| crystal | space group | method | remark | result |
|---|---|---|---|---|
| ScV3O5 | Cm, monoclinic | r2SCAN+U | - | unit cell volume (Z = 2) 190.6 Å³ |
| CoAlGe | Pnma, orthorhombic | r2SCAN meta-GGA | - | unit cell volume (12 atoms) 170.5 Å³ |
| Fe5Pd | P-3m1, trigonal | GGA-PBEsol | not the ground state | unit cell volume (12 atoms) 145.9 Å³; volume per atom 12.16 Å³ |
| SnO2 | I-42d | DFT-LDA | doubtful: it relaxed to a cell whose proportions differ from the given one's by over 8% | unit cell volume (Z = 4) 247.7 Å³ |